DFT results

crystal	space group	theory	result
PdAl5	I4/mcm	DFT (r2SCAN)	imaginary dielectric function ε2 (interband only) at 3 eV 22; imaginary dielectric function ε2 (interband only) at 5 eV 4.7
AlGa₂Hf	I4̄m2	DFT (r2SCAN)	imaginary dielectric function ε2 (interband only) at 0.5 eV 19; imaginary dielectric function ε2 (interband only) at 0.75 eV 13; imaginary dielectric function ε2 (interband only) at 1 eV 13; imaginary dielectric function ε2 (interband only) at 1.25 eV 11; imaginary dielectric function ε2 (interband only) at 1.5 eV 15; imaginary dielectric function ε2 (interband only) at 2 eV 18
GaSn₃Sr₄	Pmm2	DFT (r2SCAN)	imaginary dielectric function ε2 (interband only) at 3 eV 11; imaginary dielectric function ε2 (interband only) at 5 eV 5.2
Ni2RhTe4	Imma	DFT (r2SCAN)	imaginary dielectric function ε2 (interband only) at 3 eV 11; imaginary dielectric function ε2 (interband only) at 5 eV 7.1
Mg₂Pd₃Pt₃	Pmmm	DFT (r2SCAN)	imaginary dielectric function ε2 (interband only) at 0.5 eV 58; imaginary dielectric function ε2 (interband only) at 0.75 eV 44; imaginary dielectric function ε2 (interband only) at 1 eV 36; imaginary dielectric function ε2 (interband only) at 1.25 eV 28; imaginary dielectric function ε2 (interband only) at 1.5 eV 23; imaginary dielectric function ε2 (interband only) at 2 eV 18
Co₃Ir	P6₃/mmc	DFT (r2SCAN)	imaginary dielectric function ε2 (interband only) at 3 eV 19; imaginary dielectric function ε2 (interband only) at 5 eV 6.5
B₂Rh₇Sn₃	Cmmm	DFT (r2SCAN)	imaginary dielectric function ε2 (interband only) at 0.5 eV 34; imaginary dielectric function ε2 (interband only) at 0.75 eV 28; imaginary dielectric function ε2 (interband only) at 1 eV 37; imaginary dielectric function ε2 (interband only) at 1.25 eV 42; imaginary dielectric function ε2 (interband only) at 1.5 eV 41; imaginary dielectric function ε2 (interband only) at 2 eV 26
InScZr₆	P6̄m2	DFT (r2SCAN)	imaginary dielectric function ε2 (interband only) at 0.5 eV 95; imaginary dielectric function ε2 (interband only) at 0.75 eV 76; imaginary dielectric function ε2 (interband only) at 1 eV 56; imaginary dielectric function ε2 (interband only) at 1.25 eV 40; imaginary dielectric function ε2 (interband only) at 1.5 eV 29; imaginary dielectric function ε2 (interband only) at 2 eV 24
GaNi	C2/m	DFT (r2SCAN)	imaginary dielectric function ε2 (interband only) at 0.5 eV 68; imaginary dielectric function ε2 (interband only) at 0.75 eV 45; imaginary dielectric function ε2 (interband only) at 1 eV 29; imaginary dielectric function ε2 (interband only) at 1.25 eV 22; imaginary dielectric function ε2 (interband only) at 1.5 eV 19; imaginary dielectric function ε2 (interband only) at 2 eV 12
AuBa₂Ir	P2₁/m	DFT (r2SCAN)	imaginary dielectric function ε2 (interband only) at 3 eV 8.9; imaginary dielectric function ε2 (interband only) at 5 eV 5.9
TaPtZn	P-62m	DFT (r2SCAN)	imaginary dielectric function ε2 (interband only) at 0.5 eV 31; imaginary dielectric function ε2 (interband only) at 0.75 eV 24; imaginary dielectric function ε2 (interband only) at 1 eV 33; imaginary dielectric function ε2 (interband only) at 1.25 eV 34; imaginary dielectric function ε2 (interband only) at 1.5 eV 28; imaginary dielectric function ε2 (interband only) at 2 eV 26
Ca3Y3Ge4	Amm2	DFT (r2SCAN)	imaginary dielectric function ε2 (interband only) at 0.5 eV 14; imaginary dielectric function ε2 (interband only) at 0.75 eV 12; imaginary dielectric function ε2 (interband only) at 1 eV 15; imaginary dielectric function ε2 (interband only) at 1.25 eV 16; imaginary dielectric function ε2 (interband only) at 1.5 eV 14; imaginary dielectric function ε2 (interband only) at 2 eV 14